Simulation summary

Q: What does r2SCAN meta-GGA give for La<sub>2</sub>PdAg (space group P2<sub>1</sub>/m, no. 11)?
A: The L* is 74, the CIELAB a* is 1, the CIELAB b* is 4 and the CIELAB chroma C* is 4.

Task: estimate the r²SCAN+SOC result for W<sub>3</sub>MoSe<sub>4</sub>S<sub>4</sub> (space group P-6m2, no. 187) (remark: The undoped crystal's own electrons and holes change the coefficient by 10 μV/K or more up to 10¹⁹ per cm³ at 900 K, and the second set's often at heavier doping and lower temperature too. Those values hang on the gap, and on giving electrons and holes the same relaxation time. r2SCAN usually makes a gap too narrow. HSE06 gives these bands a gap of 0.95 eV).
Answer: undoped Seebeck coefficient α at 600 K (scattering rate ∝ DOS) 51 uV/K

Q: What does r2SCAN meta-GGA give for Hf<sub>2</sub>Sn (space group Cmmm, no. 65)?
A: The absorption cross section per particle volume (C<sub>abs</sub>/V) for a small sphere immersed in water, 400 to 700 nm is 14 μm²/μm³ and the absorption cross section per particle volume (C<sub>abs</sub>/V) for a small sphere immersed in water, 700 to 1350 nm is 5.1 μm²/μm³.

Q: What does r2SCAN meta-GGA give for MnFeGa (space group Pnma, no. 62)?
A: The maximum atomic magnetic moment μ<sub>max</sub> is 3.38 μ_B, the μ_0M_s is 1.691 T, the Fermi-level spin polarization magnitude is 27 % and the lowest energy among non-FM spin configurations, referenced to FM is 96 meV per magnetic atom.

Q: What does DFT (PBEsol) give for a Fe<sub>2</sub>Ni(0 0 1) slab (space group Cmcm, no. 63) (6.8 Å slab)?
A: The mean nearest-neighbour (NN) spacing is 2.417 Å, the vertical distance between the film's topmost and bottommost nuclei is 5.139 Å and the shortest interatomic distance is 2.407 Å.

Q: What does r2SCAN meta-GGA give for ScWB<sub>3</sub> (space group Cmcm, no. 63)?
A: The Sc 3d projected DOS at the Fermi level (states/eV per Sc atom) is 0.22, the W 5d projected DOS at the Fermi level (states/eV per W atom) is 0.36 and the B 2p projected DOS at the Fermi level (states/eV per B atom) is 0.065.

Q: What does r²SCAN+rVV10 give for a cubic Rb<sub>2</sub>Se(1 1 0) slab (half a layer of Rb<sub>2</sub>Se termination above Rb<sub>2</sub>Se, from the bulk band edges)?
A: The E<sub>vac</sub> − E<sub>CBM</sub> is 1.6 eV.

Task: estimate the HSE06 hybrid DFT result for Li<sub>2</sub>Tl<sub>2</sub>ThS<sub>4</sub> (space group C2/m, no. 12).
Answer: calculated band gap 2.6 eV

Task: estimate the r²SCAN+U+rVV10 result for Co<sub>2</sub>ClF<sub>3</sub> (space group R-3m, no. 166).
Answer: density ρ 3.52 g/cm3 and formation energy with respect to competing phases 242 meV per atom

Task: estimate the r2SCAN meta-GGA result for Ba3SeO6 (space group R-3).
Answer: shear modulus G 25 GPa and E 71 GPa

Q: What does PBEsol+DMFT at 600 K with J = 0.7 eV and a fixed double counting give for FePd2Se2 (space group Ibam) (j: 0.7, double counting: fixed, bands: pbesol, kelvin: 600)?
A: The proportion of states on the magnetic ions at the poorer edge of the DMFT band gap, defined as 0 if the gap is absent or set by a broad band is 0.00 %.

Q: What does HSE06 hybrid DFT give for Li<sub>4</sub>Ba<sub>2</sub>Ca<sub>2</sub>SbAs<sub>3</sub> (space group Cm, no. 8)?
A: The calculated band gap is 1.1 eV.

Task: estimate the r2SCAN meta-GGA result for a Co<sub>3</sub>GaGe<sub>2</sub>(10-11) slab (space group P6/mmm, no. 191) (half a layer of Co termination above Ge).
Answer: vacuum work function 4.4 eV

Task: estimate the r2SCAN meta-GGA result for ThMn<sub>6</sub>Ga<sub>2</sub>Sn<sub>4</sub> (space group P6/mmm, no. 191).
Answer: shear modulus G 54 GPa and E 131 GPa

Q: What does DFT (PBEsol) give for SrAg<sub>2</sub>Se<sub>2</sub> (space group I4/mmm, no. 139)?
A: The elastic tensor component C<sub>33</sub> is 106.0 GPa, the elastic tensor component C<sub>44</sub> is 10.45 GPa, the median photon energy of the optical transitions is 3.408 eV, the Hill-averaged Poisson ratio is 0.354, the aggregate compressional wave velocity V<sub>P</sub> is 3.584 km s⁻¹ and the aggregate shear-wave velocity V<sub>S</sub> is 1.703 km s⁻¹.

Q: What does r²SCAN+rVV10 give for Li<sub>2</sub>GeBr<sub>4</sub> (space group Fdd2, no. 43)?
A: The c-axis hole effective mass is 0.92 m_e, the effective hole mass parallel to b is 1.6 m_e and the hole mass along the a-axis is 1.7 m_e.